Calculated properties

Formula  Space group  System  Theory  Remark  Result
monoclinic KBeInI4  P21/m  -  r²SCAN+rVV10  -  electrons per atom (filled shells, K 3p) 6.0; band centre from the valence band top (filled shells, K 3p) -13.16 eV; electrons per atom (filled shells, In 5s) 2.0; band centre from the valence band top (filled shells, In 5s) -2.46 eV; electrons per atom (filled shells, In 5p) 0.9; electrons per atom (filled shells, I 5p) 5.3
monoclinic Y2AgSn  P21/m  -  r2SCAN  -  volume 26.3 Å³/atom
Pt15HgSi24  P3m1  -  r2SCAN  -  density 9.76 g/cm³; energy above competing phases 73 meV/atom; cohesive energy 5.39 eV/atom; states at Fermi level 0.26 per eV per atom
Li2SnTeO6  Pnn2  electrons  r²SCAN with spin–orbit coupling  -  Seebeck coefficient at 300 K (doping 1e+18 per cm³) -392 μV/K; Seebeck coefficient at 300 K (doping 1e+19 per cm³) -203 μV/K; Seebeck coefficient at 300 K (doping 1e+20 per cm³) -64 μV/K
monoclinic CaMn6AlGe5  Cm  -  r2SCAN  -  volume 15.8 Å³/atom
rhombohedral MnPaBr6  R-3  -  r²SCAN+U+rVV10  -  electrons per atom (filled shells, Mn 3d) 5.2; band centre from the valence band top (filled shells, Mn 3d) -4.95 eV; electrons per atom (filled shells, Pa 6d) 2.2; electrons per atom (filled shells, Pa 5f) 1.8; band centre from the valence band top (filled shells, Pa 5f) -1.17 eV; electrons per atom (filled shells, Br 4p) 5.3
Fe3Co2Al  P4/mmm  -  r2SCAN  -  formation energy -0.24 eV/atom
trigonal PbAlSbO6  P-31c  -  r2SCAN  -  electron effective mass 0.20 m_e
Se0.43As0.29Ge0.28 glass  -  -  r²SCAN+rVV10  a learned potential made the glass  electronic dielectric constant 9.39; static dielectric constant 13.4
rhombohedral Y6TeO12  R-3  -  r2SCAN  -  bulk over shear modulus 2.03; longitudinal sound speed 6.82 km/s; transverse sound speed 3.72 km/s; mean sound speed 4.14 km/s; Debye temperature 517 K; minimum lattice thermal conductivity 1.4 W/(m K)
hcp elemental iron  P63/mmc  -  HSE06  -  density of states within about 0.2 eV of the Fermi level 0.699 states/eV per atom; mean Fermi velocity 6.542 10⁵ m/s
trigonal Ca2Au3Zn6  P31m  neutral Ca-site vacancy (V_Ca), 33-atom cell  HSE06  -  density of states within about 0.4 eV of the Fermi level 0.357 states/eV per atom
B2 ScAg  Pm-3m  -  PBEsol  -  mean energy of a set of vacancies 1.51 eV
Ba2ScSbO6  Fm-3m  temperature: 300  Boltzmann equation in the hybrid HSE06  -  mean lattice thermal conductivity at 300 K by the Boltzmann equation in HSE06 8.32 W/(m K); lattice thermal conductivity in its worst direction at 300 K by the Boltzmann equation in HSE06 8.32 W/(m K); ratio of the best direction's lattice thermal conductivity to the worst's at 300 K by the Boltzmann equation in HSE06 1.00; mean width of the phonons, as a share of their frequency, at 300 K by the Boltzmann equation in HSE06 1.56 %; share of the lattice thermal conductivity that is tunnelling between modes at 300 K by the Boltzmann equation in HSE06 3.44 %
rhombohedral BaSn2Sb2  R-3m  -  HSE06  -  calculated layer band gap 1.01 eV
YMgGa  P-62m  holes  HSE06 with spin–orbit coupling  -  highest power factor over relaxation time (300 K) 2.6 ×10¹⁰ W/(m K² s); highest power factor over relaxation time (600 K) 8.5 ×10¹⁰ W/(m K² s); highest power factor over relaxation time (900 K) 11 ×10¹⁰ W/(m K² s)